Computed values

formula & symmetry & functional & reflectance at 450 nm [%] & reflectance at 550 nm [%] & reflectance at 633 nm [%] & reflectance at 650 nm [%] \\
\hline
La$_3$RuIn$_3$Ge$_2$ & P$\bar{6}$2m & DFT (r2SCAN) & 53 & 50 & 50 & 49 \\
Hf$_2$Pd$_2$Sn & P4/mbm & DFT (r2SCAN) & 54 & 57 & 55 & 55 \\
CaYZnIn & P4mm & DFT (r2SCAN) & 60 & 55 & 52 & 51 \\
LaCu$_2$ZnAl & I$\bar{4}$m2 & DFT (r2SCAN) & 53 & 58 & 57 & 57 \\
Sr$_2$Pd$_3$AgZn$_4$ & P$\bar{4}$m2 & DFT (r2SCAN) & 55 & 70 & 72 & 72 \\
Ni3Ir & I4/mmm & DFT (r2SCAN) & 66 & 68 & 70 & 70 \\
BaIrAl$_3$ & Imma & DFT (r2SCAN) & 50 & 48 & 48 & 48 \\
TiNbMnFe & F-43m & DFT (r2SCAN) & 63 & 62 & 59 & 59 \\
B2 RhGa & Pm$\bar{3}$m & DFT (r2SCAN) & 48 & 47 & 42 & 42 \\
Ca$_2$PtSn & P2$_1$/m & DFT (r2SCAN) & 32 & 44 & 54 & 56 \\
ZnGa$_5$Al$_4$ & C2/m & DFT (r2SCAN) & 86 & 83 & 81 & 81 \\
ZrNbAg & P4/nmm & DFT (r2SCAN) & 56 & 59 & 56 & 56 \\